Computed values

| formula | space group | case | functional | remark | result |
|---|---|---|---|---|---|
| chalcopyrite-type ZGP | - | $\mathrm{V_{P}}$ | r²SCAN with HSE06 band edges | further charges may be stable | photoluminescence linewidth at room temperature for recombination of a conduction-band electron with the defect in charge state 0 0.28 eV |
| bixbyite indium(III) oxide | Ia$\bar{3}$ | $\mathrm{Cl_{i}}$ | DD-RSH-CAM | further charges may be stable | luminescence band width at room temperature for capture of a hole by the defect with charge -1 0.66 eV |
| CuAu-ordered Ga$_{0.5}$Al$_{0.5}$N | - | $\mathrm{V_{N}}$ | r²SCAN with HSE06 band edges | - | luminescence band width at room temperature for capture of a hole by the defect with charge 0 0.54 eV |
| molybdenite (molybdenum disulphide) | P6$_3$/mmc | $\mathrm{V_{S}}$ | hybrid DFT (HSE06) | - | luminescence band width at room temperature for capture of a hole by the defect with charge -1 0.17 eV |
| Mg$_3$Te$_2$Se | Cc | $\mathrm{F_{Se}}$ | r²SCAN+rVV10 with HSE06 band edges | - | luminescence band width at room temperature for capture of a hole by the defect with charge 0 0.59 eV |
| wolframite-type ScNbO4 | P2/c | Cl on O's site, site 4g at 0.24 0.11 0.59 | r²SCAN with HSE06 band edges | - | luminescence band width at room temperature for capture of a hole by the defect with charge 0 0.62 eV |
| Li$_4$SeO$_5$ | C2/c | $\mathrm{Cu_{Li}}$, site 8f at 0.11 0.17 0.44 | r²SCAN with HSE06 band edges | - | luminescence band width at room temperature for capture of a hole by the defect with charge 0 0.61 eV |
| KIO$_4$ (potassium periodate) | I4$_1$/a | $\mathrm{V_{O}}$ | r²SCAN with HSE06 band edges | further charges may be stable | photoluminescence linewidth at room temperature for recombination of a conduction-band electron with the defect in charge state +1 0.49 eV |
| ordered Cd$_{0.25}$Zn$_{0.75}$S | P$\bar{4}$3m | $\mathrm{Cr_{Zn}}$ | r²SCAN with HSE06 band edges | further charges may be stable | photoluminescence linewidth at room temperature for recombination of a conduction-band electron with the defect in charge state +1 0.36 eV |
| Ba$_2$MgSi$_2$O$_7$ (barium magnesium disilicate) | P$\bar{4}$2$_1$m | $\mathrm{V_{Ba}}$ | r²SCAN with HSE06 band edges | further charges may be stable | photoluminescence linewidth at room temperature for recombination of a conduction-band electron with the defect in charge state -1 0.78 eV |
| Cs2NaErCl6 | Fm-3m | interstitial Cl | r²SCAN+rVV10 with HSE06 band edges | - | photoluminescence linewidth at room temperature for recombination of a conduction-band electron with the defect in charge state 0 0.59 eV |
| BaAlNbO$_5$ | C2/c | $\mathrm{Al_{Nb}}$ | r²SCAN with HSE06 band edges | - | photoluminescence linewidth at room temperature for recombination of a conduction-band electron with the defect in charge state -1 0.70 eV |
| ferroelectric orthorhombic zirconium dioxide | - | $\mathrm{C_{Zr}}$ | DD-RSH-CAM | - | photoluminescence linewidth at room temperature for recombination of a conduction-band electron with the defect in charge state +1 0.76 eV |
| K$_2$CdO$_2$ | Pbcn | $\mathrm{V_{K}}$ | r²SCAN with HSE06 band edges | further charges may be stable | photoluminescence linewidth at room temperature for recombination of a conduction-band electron with the defect in charge state 0 0.48 eV |
| alpha-AgSbS2 | C2/c | interstitial Sb | r²SCAN with HSE06 band edges | further charges may be stable | luminescence band width at room temperature for capture of a hole by the defect with charge 0 0.36 eV |
| KLi$_4$NbO$_5$ | P$\bar{1}$ | $\mathrm{Ti_{Nb}}$ | r²SCAN with HSE06 band edges | - | photoluminescence linewidth at room temperature for recombination of a conduction-band electron with the defect in charge state 0 0.75 eV |
| CaMg$_3$SiN$_4$ | I4$_1$/a | $\mathrm{Mn_{Mg}}$, site 16f at 0.02 0.09 0.06 | r²SCAN with HSE06 band edges | - | photoluminescence linewidth at room temperature for recombination of a conduction-band electron with the defect in charge state +1 0.64 eV |
| Sr$_6$CaZr(BO$_3$)$_6$ | R$\bar{3}$ | $\mathrm{Li_{Sr}}$ | r²SCAN with HSE06 band edges | further charges may be stable | photoluminescence linewidth at room temperature for recombination of a conduction-band electron with the defect in charge state 0 0.84 eV |
| ordered AgCd$_{0.5}$Zn$_{1.5}$GaS$_4$ | P1 | $\mathrm{F_{S}}$, site 1a at 0.85 0.82 0.74 | r²SCAN with HSE06 band edges | - | luminescence band width at room temperature for capture of a hole by the defect with charge -1 0.40 eV |
| MgSnSb2 | I-42d | Sn on Sb's site | r²SCAN+rVV10 with HSE06 band edges | - | photoluminescence linewidth at room temperature for recombination of a conduction-band electron with the defect in charge state 0 0.20 eV |
| Ga2GeO5 | Pnnm | O vacancy, site 4g at 0.07 0.14 0 | r²SCAN with HSE06 band edges | further charges may be stable; The perfect crystal gains by a distortion that a defect or a carrier set off in another calculation, so it is probably unstable at 0 K, and these numbers are for the undistorted form | luminescence band width at room temperature for capture of a hole by the defect with charge 0 0.72 eV |
| ordered Sc$_{0.25}$Al$_{0.75}$N | Cm | $\mathrm{Mg_{Sc}}$ | r²SCAN with HSE06 band edges | - | photoluminescence linewidth at room temperature for recombination of a conduction-band electron with the defect in charge state 0 0.50 eV |
| Tm2Ti2O7 | Fd-3m | Ti on Tm's site | r²SCAN with HSE06 band edges | further charges may be stable | luminescence band width at room temperature for capture of a hole by the defect with charge 0 0.65 eV |
| BaGeSiS$_4$ | P2$_1$/m | $\mathrm{V_{S}}$, site 4f at 0.29 0.5 0.59 | r²SCAN+rVV10 with HSE06 band edges | further charges may be stable | luminescence band width at room temperature for capture of a hole by the defect with charge -1 0.54 eV |